Calculated properties

Task: estimate the PBEsol+DMFT result for a (100) film of Rh4Ni5 (about 8 Å thick ({110} on the underlying cubic axes)).
Answer: γ 101.52 mJ/(mol K²)

Q: What does PBEsol+DMFT give for Al3Mn in P4_2/mnm ((001)-plane biaxial strain: -0.8%)?
A: The γ is 17.968 mJ/(mol K²).

Q: What does PBEsol+DMFT give for L12 Ru3Nb?
A: The γ is 12.068 mJ/(mol K²).

Q: What does PBEsol+DMFT give for Ru4ZrMg in F-43m?
A: The γ is 21.576 mJ/(mol K²).

Task: estimate the PBEsol+DMFT result for the (001) Ti8C2N surface in C2/m (9.0 Å thick layer).
Answer: γ 47.87 mJ/(mol K²)

Task: estimate the PBEsol+DMFT result for CuNb2CS2 in P3m1.
Answer: γ 4.374 mJ/(mol K²)

Task: estimate the PBEsol+DMFT result for Pd3La4O8 in I4/mmm ((001)-plane biaxial strain: +1.6%).
Answer: γ 12.36 mJ/(mol K²)

Q: What does PBEsol+DMFT give for TaNbW6 in P4/mmm (remark: doubtful: the k-mesh, or the interpolation on it, may be too coarse)?
A: The γ is 7.288 mJ/(mol K²).

Task: estimate the PBEsol+DMFT result for FeCr4 in I4/m.
Answer: γ 31.425 mJ/(mol K²)

Q: What does PBEsol+DMFT give for MoW2N3 in Cm?
A: The γ is 8.052 mJ/(mol K²).

Q: What does PBEsol+DMFT give for Ni2LaAs2 in Fmmm?
A: The γ is 6.355 mJ/(mol K²).

Q: What does PBEsol+DMFT give for AlNi2W in P6_3/mmc?
A: The γ is 7.020 mJ/(mol K²).